Computed values

cubic PbTiO3 [Pm-3m, No. 221] by DFT (LDA) => volume of the conventional unit cell 59.13 Å³, number of atoms in the cell 5, volume per atom 11.83 Å³
Hf2Cu3 [I4/mmm, No. 139] by DFT (r2SCAN) => volume of the conventional unit cell 155.8 Å³, number of formula units Z 2
NaMgBN2 [I-4m2, No. 119] by PET-OMat-S (machine-learned potential) => volume of the conventional unit cell 151.3 Å³, number of formula units Z 2
SrPtNi [Imma] by MACE-MPA-0 (machine-learned potential) => volume of the conventional unit cell 224.4 Å³, number of atoms in the cell 12, volume per atom 18.70 Å³
MoB2S4 [P-6m2, No. 187] by r²SCAN+rVV10 => volume of the conventional unit cell 108.8 Å³, number of formula units Z 1
BaCoPtO4 [P4/mbm, No. 127] by r²SCAN+U => volume of the conventional unit cell (Z = 2) 239.0 Å³, volume per atom 17.07 Å³
Li2CO3 [C2/m, No. 12] by DFT (PBEsol) => volume of the conventional unit cell 212.9 Å³, number of atoms in the cell 24, volume per atom 8.870 Å³
MnFeZn4 [P4/mmm, No. 123] by HISS => volume of the conventional unit cell 87.39 Å³, number of formula units Z 1